We ran r²SCAN on LaZn3As3 [Pnma] and found that its electron Frohlich coupling is 0.502, its electron polaron binding is 11 meV, its electron polaron mass is 0.37 m_e, its hole Frohlich coupling is 0.569, its hole polaron binding is 12 meV and its hole polaron mass is 0.44 m_e.
When Ba3MgTiWO9 [P6_3mc] is calculated with r²SCAN, the electron Frohlich coupling is 3.55, the electron polaron binding is 217 meV, the electron polaron mass is 3.0 m_e and the mean longitudinal polar phonon is 58 meV.
When YF3 [Cmcm] is calculated with r²SCAN, the electron Frohlich coupling is 5.38, the electron polaron binding is 346 meV and the mean longitudinal polar phonon is 59 meV.
We ran r²SCAN on BaTeO4 [P21/c] and found that its electron Frohlich coupling is 3.02, its electron polaron binding is 140 meV, its electron polaron mass is 1.1 m_e, its hole Frohlich coupling is 5.93 and its mean longitudinal polar phonon is 44 meV.
When Ag2CdSiSe2S2 [C2] is calculated with r²SCAN, the electron Frohlich coupling is 0.508, the electron polaron binding is 13 meV, the electron polaron mass is 0.19 m_e, the hole Frohlich coupling is 1.31, the hole polaron binding is 35 meV and the hole polaron mass is 1.4 m_e.
We ran r2SCAN+rVV10 and r2SCAN on MoSe2 [P-6m2] and found that its electron Frohlich coupling is 0.031, its electron polaron binding is 1.1 meV, its electron polaron mass is 0.70 m_e, its hole Frohlich coupling is 0.042, its hole polaron binding is 1.5 meV and its hole polaron mass is 1.2 m_e.
We ran r2SCAN+rVV10 and r2SCAN on LaSe2 [P2_1/c] and found that its electron Frohlich coupling is 0.930, its electron polaron binding is 18 meV, its electron polaron mass is 0.48 m_e and its mean longitudinal polar phonon is 19 meV.
When Th3N4 [R-3m] is calculated with r²SCAN, the electron Frohlich coupling is 1.64, the electron polaron binding is 109 meV, the electron polaron mass is 1.4 m_e, the hole Frohlich coupling is 1.88, the hole polaron binding is 124 meV and the hole polaron mass is 1.8 m_e.
When HgZnO2 [R-3m] is calculated with r²SCAN, the electron Frohlich coupling is 0.776, the electron polaron binding is 38 meV, the electron polaron mass is 0.41 m_e and the mean longitudinal polar phonon is 50 meV.
When LaAlTe2 [Pm] is calculated with r2SCAN+rVV10 and r2SCAN, the electron Frohlich coupling is 0.338, the electron polaron binding is 7.1 meV, the electron polaron mass is 0.46 m_e, the hole Frohlich coupling is 0.232, the hole polaron binding is 4.9 meV and the hole polaron mass is 0.18 m_e.
When Ba2Ag2TeSeF2 [P4mm] is calculated with r²SCAN, the electron Frohlich coupling is 1.60, the electron polaron binding is 39 meV, the electron polaron mass is 0.43 m_e, the hole Frohlich coupling is 3.10 and the hole polaron binding is 80 meV.
When Ca3TeS2 [P-3m1] is calculated with r2SCAN+rVV10 and r2SCAN, the electron Frohlich coupling is 1.31, the electron polaron binding is 50 meV, the electron polaron mass is 0.53 m_e, the hole Frohlich coupling is 1.67, the hole polaron binding is 64 meV and the hole polaron mass is 1.0 m_e.